formula & space group & method & result \\
\hline
Ni$_2$Cu$_3$ & I4/mmm & MEAM (force field) & unit cell volume (Z = 2) 114.4 Å³ \\
TaAl & P4/mmm & PET-OMat-S (machine-learned potential) & unit cell volume 33.61 Å³; number of atoms in the cell 2 \\
fluorite-type AuGa$_2$ & - & DFT-PBE & volume of the conventional unit cell (12 atoms) 245.0 Å³ \\
Ba$_3$Sr$_3$Ca & P6$_3$/m & DFT-r2SCAN & conventional cell volume 814.9 Å³; number of formula units Z 2 \\
In$_4$Sb$_3$Bi & P$\bar{4}$m2 & DFT-PBE & conventional cell volume 299.7 Å³; number of formula units Z 1; volume per atom 37.46 Å³ \\
BaAuSi$_3$ & I4mm & DFT (LDA) & unit cell volume (10 atoms) 196.6 Å³ \\
Cd3SeTe2 & I4/mmm & PET-OMAD-S (machine-learned potential) & cell volume (Z = 2) 307.1 Å³ \\
TaVC$_2$ & P$\bar{6}$m2 & PET-OMat-S (machine-learned potential) & unit cell volume 48.34 Å³; number of atoms in the cell 4 \\
Cs3NaSe4 & Immm & DFT-PBEsol & cell volume V (16 atoms) 612.0 Å³ \\
ZnTaNO$_2$ & I4/mcm & MACE-MPA-0+D3(BJ) (machine-learned potential) & unit cell volume (Z = 4) 229.2 Å³ \\
TiO$_2$ & C2/m & DFT-PBE & conventional cell volume (36 atoms) 461.5 Å³ \\
RbNiIO$_6$ & P312 & r2SCAN+U & unit cell volume (Z = 1) 137.3 Å³; volume per atom 15.26 Å³ \\
K$_4$HBr$_3$ & Pm$\bar{3}$m & r2SCAN+rVV10 & unit cell volume (Z = 1) 267.3 Å³; volume per atom 33.41 Å³ \\
Hf2TiSe6 & C2/m & r2SCAN+rVV10 & conventional cell volume (18 atoms) 447.8 Å³ \\
Sn$_3$ZnO$_4$ & Pmm2 & r2SCAN+D3(BJ) & volume of the unit cell 136.1 Å³; number of formula units Z 1 \\
RuNi & P4/mmm & WC & unit cell volume 24.02 Å³; number of formula units Z 1 \\
V$_6$AlSb & Pm$\bar{3}$ & MACE-MPA-0 (machine-learned potential) & cell volume (8 atoms) 116.8 Å³ \\
CoCuAl$_2$ & Pmn2$_1$ & DFT-PBEsol & unit cell volume (8 atoms) 98.27 Å³ \\
face-centered cubic La & - & PBE+D3 & cell volume (4 atoms) 138.8 Å³ \\
B2 LaMg & Pm$\bar{3}$m & PET-OMAD-S (machine-learned potential) & volume of the unit cell (2 atoms) 60.08 Å³ \\
Li$_2$SiGeO$_5$ & Cc & DFT (LDA) & unit cell volume (Z = 4) 415.9 Å³ \\
AgNO3 & P21212 & DFT-HSE06 & unit cell volume 140.4 Å³; number of formula units Z 2 \\
hcp Hf & P6$_3$/mmc & PET-OMat-S (machine-learned potential) & cell volume 44.82 Å³; number of atoms in the cell 2; volume per atom 22.41 Å³ \\
NaFeIr2O8 & C2/c & r2SCAN+U & unit-cell volume 536.6 Å³; number of formula units Z 4; volume per atom 11.18 Å³ \\